Computed values

When β-PdZn (P4/mmm) is calculated with PBE, the density of electronic states g(E) within roughly 0.2 eV on either side of the Fermi level is 0.221 states/eV per atom, the mean Fermi speed is 10.19 10⁵ m/s, the VRH shear modulus G is 48.96 GPa, the Young's modulus E in the Hill approximation is 131.7 GPa, the elastic modulus C11 is 209.5 GPa and the elastic modulus C12 is 90.45 GPa.
We ran r2SCAN on gray antimony (Sb) (+1% biaxial strain in the (0001) plane) (remark: doubtful: the k-mesh, or the interpolation on it, may be too coarse) and found that its density of electronic states g(E) within roughly 0.2 eV on either side of the Fermi level is 0.062 states/eV per atom.